Compound; Symmetry; Functional; Remark; Result
Co6WTa; P4/mmm, no. 123; MACE-MPA-0 (machine-learned potential); -; "unit cell volume 95.46 Å³; number of atoms in the cell 8"
YSc2Rh3Ni6; C2/m; HSE12; doubtful: it relaxed to a cell whose proportions differ from the given one's by over 8%; unit-cell volume (24 atoms) 347.9 Å³